Computed values

Cu3NiO6 (R-3, No. 148)
functional: r2SCAN+U
conventional cell volume (hexagonal axes, 120 atoms): 1164 Å³

BaSrLa4Mg2O10 (I422, No. 97)
functional: DFT-PBEsol
conventional cell volume: 534.3 Å³
number of atoms in the cell: 36
volume per atom: 14.84 Å³

Zn2CrS4 (C2/m, No. 12)
functional: r2SCAN+rVV10
conventional cell volume (28 atoms): 571.5 Å³

RbMnBi (P4/nmm, No. 129)
functional: rev-vdW-DF2
conventional cell volume (Z = 2): 192.9 Å³
volume per atom: 32.15 Å³

LuCo3Ge2 (P6/mmm, No. 191)
functional: DFT-r2SCAN
conventional cell volume (Z = 1): 83.70 Å³

Sc2TeSe2 (Fddd, No. 70)
functional: HSE06+D3
conventional cell volume: 1973 Å³
number of formula units Z: 16
volume per atom: 24.66 Å³

Sb2TeS5 (Cmcm)
functional: r2SCAN+D4
conventional cell volume: 961.3 Å³
number of atoms in the cell: 32

Zr3IrN (Cmcm)
functional: DFT-r2SCAN
conventional cell volume (20 atoms): 338.8 Å³

Tl2ReBr6 (Fm-3m, No. 225)
functional: r2SCAN+rVV10
conventional cell volume: 1073 Å³
number of atoms in the cell: 36

InB7N8 (Cmm2, No. 35)
functional: rev-vdW-DF2
conventional cell volume: 312.6 Å³
number of atoms in the cell: 32

RhIrO4 (Cmmm, No. 65)
functional: DFT-r2SCAN
conventional cell volume: 126.0 Å³
number of atoms in the cell: 12

Ga4B2N4AsP (Cm, No. 8)
functional: r2SCAN+D3(BJ)-ATM
conventional cell volume: 282.9 Å³
number of atoms in the cell: 24
volume per atom: 11.79 Å³

Ge2Sn2STe3 (P4mm, No. 99)
functional: SOGGA
conventional cell volume: 210.7 Å³
number of formula units Z: 1

Li3Ga2N3 (P3m1, No. 156)
functional: DFT-r2SCAN
conventional cell volume (Z = 4): 308.2 Å³

1T-Sc2CCl2
functional: DFT-r2SCAN
conventional cell volume (5 atoms): 93.70 Å³

Hg5SSe4 (R3m, No. 160)
functional: PET-MAD-S 1.6 (machine-learned potential)
conventional cell volume (hexagonal axes): 871.7 Å³
number of formula units Z: 3

Na3AlTe3 (P21/c, No. 14)
functional: r2SCAN+rVV10
conventional cell volume: 855.4 Å³
number of formula units Z: 4

MnCu4C2S2 (P-1, No. 2)
functional: r2SCAN+rVV10
conventional cell volume: 1037 Å³
number of formula units Z: 8

antiperovskite Ca3SnO (Pm-3m, No. 221)
functional: DFT (LDA)
conventional cell volume (Z = 1): 104.0 Å³

ZrRuSe (F-43m)
functional: SCAN+rVV10
conventional cell volume (12 atoms): 222.1 Å³
volume per atom: 18.51 Å³

Co3V2O8 (C2/m)
functional: r2SCAN+U
conventional cell volume (Z = 2): 301.9 Å³

KScO2 (R-3m)
functional: MACE-MPA-0 (machine-learned potential)
conventional cell volume (hexagonal axes): 169.8 Å³
number of atoms in the cell: 12
volume per atom: 14.15 Å³

IrMn (Pm-3m, No. 221)
functional: MACE-MPA-0 (machine-learned potential)
conventional cell volume: 28.16 Å³
number of atoms in the cell: 2

VNbO4 (C2/c, No. 15)
functional: DFT-r2SCAN
conventional cell volume (24 atoms): 242.4 Å³
volume per atom: 10.10 Å³

LiTiMoO4 (Cmcm)
functional: r2SCAN+U
conventional cell volume: 323.7 Å³
number of atoms in the cell: 28

Mg2Zn2S3Te (R3m)
functional: DFT-HSE06
conventional cell volume (hexagonal axes, 24 atoms): 562.4 Å³
volume per atom: 23.43 Å³

TiSiSe (P4/nmm, No. 129)
functional: PET-OMAD-S (machine-learned potential)
conventional cell volume: 94.29 Å³
number of atoms in the cell: 6
volume per atom: 15.72 Å³

β-silicon carbide
functional: optB88-vdW
conventional cell volume (Z = 4): 84.08 Å³

CdMgC2S6 (R-3, No. 148)
functional: DFT-PBE
conventional cell volume (hexagonal axes): 592.5 Å³
number of formula units Z: 3

LuAP (R3c, No. 161)
functional: DFT-r2SCAN
conventional cell volume (hexagonal axes, Z = 6): 300.1 Å³

LaY3Po4 (Pm-3m)
functional: PET-MAD-S 1.6 (machine-learned potential)
conventional cell volume (8 atoms): 262.4 Å³
volume per atom: 32.80 Å³

BaSrO2 (P-6m2, No. 187)
functional: DFT-r2SCAN
conventional cell volume: 74.92 Å³
number of formula units Z: 1
volume per atom: 18.73 Å³